First-principles data

- ordered AgTe0.5S1.5 (space group Cc), H_i: r²SCAN, against HSE06's band edges donor energy level below the bottom of the conduction band 0.88 eV, Hi acceptor level above the VBM 1.78 eV, deepest defect level measured from the nearest band edge 0.88 eV